Task: estimate the r2SCAN+rVV10 result for Ca-terminated calcium stannate (010) with a copper (001) overlayer (remark: this method failed a lab check: a work of adhesion's change between two substrates).
Answer: interfacial work of separation 1.04 J/m², interfacial work of adhesion (bounded above by 2γ of the metal) 1.04 J/m² and contact angle 119 deg

Q: What does r2SCAN+rVV10 give for a Pm-3m Sc<sub>3</sub>InN (111)/P6<sub>3</sub>mc aluminum nitride (0001)B junction, coincidence cell 2 (remark: this method failed a lab check: work of separation)?
A: The interfacial work of separation is 4.20 J/m².

Task: estimate the r2SCAN+rVV10 result for a P6<sub>3</sub>/mmc zirconium (0001)/Fm-3m calcium (111) junction.
Answer: interfacial work of separation 1.90 J/m², minimum atom–atom distance between film and substrate 3.17 Å and contact potential difference (CPD) 1.25 eV

Q: What does r2SCAN+rVV10 give for hafnium silicate (100) with a platinum (001) overlayer (remark: this method failed a lab check: a work of adhesion's change between two substrates)?
A: The interfacial work of separation is 1.08 J/m², the interfacial work of adhesion (bounded above by 2γ of the metal) is 1.08 J/m² and the contact angle is 125 deg.

Q: What does r2SCAN+rVV10 give for I-4 Ni3P(110) on P63/mmc MnSb(10-11)?
A: The interfacial work of separation is 2.26 J/m², the minimum atom–atom distance between film and substrate is 2.27 Å and the contact potential difference (CPD) is 1.36 eV.

Task: estimate the r2SCAN+rVV10 result for I4/mcm SrS2(001) on Cc Cu2SiS3(010).
Answer: interfacial work of separation 0.890 J/m², minimum atom–atom distance between film and substrate 2.13 Å and interface dipole potential 0.907 eV

Q: What does r2SCAN+rVV10 give for a P6/mmm YCu<sub>5</sub> (10-10)/P-31m ditantalum nitride (10-10) junction?
A: The interfacial work of separation is 3.40 J/m², the minimum atom–atom distance between film and substrate is 2.04 Å and the contact potential difference (CPD) is 0.09 eV.

Q: What does r2SCAN+rVV10 give for a P3<sub>1</sub>21 tellurium (10-10)/Pm-3m barium stannate (100) junction?
A: The interfacial work of separation is 0.505 J/m², the minimum atom–atom distance between film and substrate is 2.17 Å and the interface dipole potential is -0.0788 eV.

Q: What does r2SCAN+rVV10 give for an I4<sub>1</sub>/amd titanium dioxide (101)/Cmm2 V<sub>2</sub>MoO<sub>8</sub> (010) junction, coincidence cell 2?
A: The interfacial work of separation is 1.01 J/m², the minimum atom–atom distance between film and substrate is 1.91 Å and the interface dipole potential is -0.728 eV.

Task: estimate the r2SCAN+rVV10 result for P-6m2 MoP(10-11) on Pmn21 Cu2CdSiSe4(110) (remark: this method failed a lab check: work of separation).
Answer: interfacial work of separation 1.42 J/m²

Task: estimate the r2SCAN+rVV10 result for a P-3m1 Rb<sub>2</sub>PtC<sub>2</sub> (10-10)/R-3m antimony telluride (0001) junction.
Answer: interfacial work of separation 0.364 J/m², minimum atom–atom distance between film and substrate 3.66 Å and interface dipole potential -2.53 eV

Task: estimate the r2SCAN+rVV10 result for a P6<sub>3</sub>mc aluminum nitride (10-10)/R-3m RbErS<sub>2</sub> (10-11) junction.
Answer: interfacial work of separation 0.73 J/m², minimum atom–atom distance between film and substrate 2.29 Å and interface dipole potential 1.25 eV

Q: What does r2SCAN+rVV10 give for a Fm-3m lead fluoride (111)/R-3m Bi<sub>2</sub>GeTe<sub>4</sub> (0001) junction?
A: The interfacial work of separation is 0.343 J/m², the minimum atom–atom distance between film and substrate is 3.62 Å and the interface dipole potential is -0.0924 eV.

Task: estimate the r2SCAN+rVV10 result for a P6<sub>3</sub>/mmc magnesium (0001)/P6<sub>3</sub>/mmc praseodymium (0001) junction.
Answer: interfacial work of separation 1.66 J/m², minimum atom–atom distance between film and substrate 3.17 Å and contact potential difference (CPD) 0.499 eV

Task: estimate the r2SCAN+rVV10 result for a P-1 HZO (110) [baddeleyite (110)]/P2/c lutetium tantalate (010) junction.
Answer: interfacial work of separation 1.56 J/m², minimum atom–atom distance between film and substrate 2.12 Å and interface dipole potential -0.788 eV

Task: estimate the r2SCAN+rVV10 result for P63/mmc TaS2(0001) on Fm-3m LaSb(100).
Answer: interfacial work of separation 0.897 J/m², minimum atom–atom distance between film and substrate 2.56 Å and contact potential difference (CPD) 2.27 eV